Compound & Space group & System & Functional & avg. in-plane stress (+ = tension) [GPa] \\
\hline
In$_4$N$_2$PSb & #156 & biaxially strained by -2% in the (0001) plane & PBEsol & -2.276 \\